Computed values

Formula, Case, Method, Remark, no. of unpaired e⁻ (charge +1), no. of unpaired e⁻ (charge 0)
monoclinic Sc2O3, Li(i) defect, r2SCAN with HSE06 band edges, further charges may be stable, 0.00, 1